DFT results

Task: estimate the SevenNet-l3i5 (machine-learned potential) result for Nb4VCo5 [#123].
Answer: unit-cell volume 139.3 Å³, number of atoms in the cell 10 and volume per atom 13.93 Å³

Task: estimate the DFT-PBEsol result for MnTiNbAu [#99].
Answer: unit-cell volume 62.43 Å³, number of formula units Z 1 and volume per atom 15.61 Å³

Task: estimate the r2SCAN+U+rVV10 result for In2VCl5 [#44].
Answer: unit-cell volume (Z = 2) 473.3 Å³

Task: estimate the DFT-HSE06 result for Cd3Hg2Se2Te3 [#8].
Answer: unit-cell volume 656.1 Å³, number of atoms in the cell 20 and volume per atom 32.81 Å³